Calculated properties

* HgZn4STe4 in R3m, no. 160: r2SCAN theoretical min. direct gap 0.211 eV